Computed values

compound, symmetry, method, result
B3Ti2, Cmcm, r2SCAN, unit cell volume 186.4 Å³; number of formula units Z 4
As2Ba2HgNa2RaS2, P-3m1, r2SCAN, cell volume (10 atoms) 322.6 Å³
CsRhS2, Immm, r2SCAN, conventional cell volume 468.4 Å³; number of formula units Z 4; volume per atom 29.27 Å³
Mn3MoN4, Pmn21, r2SCAN, volume of the conventional unit cell 199.7 Å³; number of atoms in the cell 16
AsAuCs2, Cmcm, HSE06, volume of the unit cell (16 atoms) 606.6 Å³
ordered In0.5Ga1.5NAs, Pm, MS2, unit-cell volume (8 atoms) 143.5 Å³
N3Sc2Y, P21/m, PBEsol, volume of the conventional unit cell 146.8 Å³; number of formula units Z 2
MoS6V2, P63/mmc, r2SCAN+rVV10, volume of the conventional unit cell (Z = 2) 319.9 Å³
SiBi3O7, C2221, r2SCAN, conventional cell volume 580.7 Å³; number of formula units Z 4; volume per atom 13.20 Å³
Cd5Se5TeZn, P3, r2SCAN, unit cell volume (12 atoms) 344.9 Å³; volume per atom 28.74 Å³
Ga2GeTe4, R-3m, LDA, "unit cell volume (hexagonal axes, Z = 3) 544.7 Å³"
I5MnNb, Ama2, r2SCAN+U, cell volume V 1268 Å³; number of formula units Z 4; volume per atom 45.27 Å³
Sr2RuO4, Fmmm, r2SCAN, cell volume V (Z = 4) 381.4 Å³
IrLi3Na2O6, C2/m, r2SCAN, unit cell volume 244.8 Å³; number of formula units Z 2
Br4In2Sn, C2/m, PBEsol, volume of the conventional unit cell (14 atoms) 516.8 Å³
GeO6Ti2, C222, MACE-MPA-0 (machine-learned potential), unit cell volume 345.2 Å³; number of atoms in the cell 18